Calculated properties

* Sr6Ga2RuO12 (C2/m): r²SCAN mean field temperature 55 K, Curie Weiss temperature 3.2 K
* cadmium osmate (Fd-3m): r²SCAN mean field temperature 321 K, Curie Weiss temperature -885 K, magnon bandwidth 222 meV, fastest magnon speed 66 km/s, slowest magnon speed 47 km/s
* Ba3CoC4 (C2/m): r²SCAN mean field temperature 301 K, Curie Weiss temperature 120 K, magnon bandwidth 289 meV
* K2Co(OH)6 (R-3): r2SCAN+U mean field temperature 1.3 K, Curie Weiss temperature -2.5 K, magnon bandwidth 0.97 meV, fastest magnon speed 0.60 km/s, slowest magnon speed 0.06 km/s
* Sc3Zr3FeSb2 (P-62m): r²SCAN mean field temperature 688 K, Curie Weiss temperature 688 K
* TlCrCl3 (Pnma): r2SCAN+U+rVV10 mean field temperature 74 K, Curie Weiss temperature 26 K, magnon bandwidth 16 meV, fastest magnon speed 2.8 km/s
* LaVS3 (Pnma): r²SCAN mean field temperature 724 K, Curie Weiss temperature 724 K, magnon bandwidth 306 meV, spin wave stiffness 45 meV Å², exchange stiffness 0.36 pJ/m
* MgFeTiO4 (P41): r2SCAN+U mean field temperature 42 K, Curie Weiss temperature 42 K
* Ca2MnP2 (Ibam): r²SCAN mean field temperature 1060 K, Curie Weiss temperature -1150 K, magnon bandwidth 116 meV, fastest magnon speed 52 km/s
* manganese dioxide (R-3m): r2SCAN+U+rVV10 mean field temperature 147 K, Curie Weiss temperature 146 K; vs measured: MnO2 (phase not stated): Curie-Weiss temperature -480 K
* FeVSe2 (P21/c): r²SCAN mean field temperature 2110 K, Curie Weiss temperature -652 K
* Fe2(SO4)3 (R-3): r2SCAN+U mean field temperature 56 K, Curie Weiss temperature -85 K; vs measured: Fe2(SO4)3 (phase not stated): Curie-Weiss temperature -79.5 K (fit to data above 0 C, magnetic susceptibility)
* BaVSi2O7 (Cmcm): r2SCAN+U mean field temperature 6.2 K, Curie Weiss temperature -6.0 K, magnon bandwidth 3.2 meV, fastest magnon speed 2.5 km/s; vs measured: BaVSi2O7 (tetragonal, I4/m): Curie-Weiss temperature -9.2 K (high-temperature fit with temperature-independent term, measured at 0.1 T, magnetic susceptibility)
* NiCu (P63/mmc): r²SCAN mean field temperature 187 K, Curie Weiss temperature 152 K, magnon bandwidth 385 meV
* CsPbCrF6 (Imma): r2SCAN+U mean field temperature 16 K, Curie Weiss temperature -16 K, magnon bandwidth 2.8 meV, fastest magnon speed 1.6 km/s
* Ca2AgCoN2 (Pmmm): r²SCAN mean field temperature 1310 K, Curie Weiss temperature -1030 K
* V2RhGa (P4/mmm): r²SCAN (remark: The state that began with all its spins parallel has lost its moments, and lies 33 meV per spin above this order in r2SCAN, which is far less than parallel spins do in the model. So its spins don't follow the model, and none of these values can be relied on) mean field temperature 631 K, Curie Weiss temperature -642 K, magnon bandwidth 301 meV
* pyrochlore Cd2Ru2O7: r²SCAN mean field temperature 193 K, Curie Weiss temperature -527 K, magnon bandwidth 119 meV, fastest magnon speed 37 km/s
* HfCrGe (Pnma): r²SCAN mean field temperature 1710 K, Curie Weiss temperature -1470 K, magnon bandwidth 365 meV
* YZrFe4Si4 (P4/mmm): r²SCAN mean field temperature 1770 K, Curie Weiss temperature 1770 K, magnon bandwidth 862 meV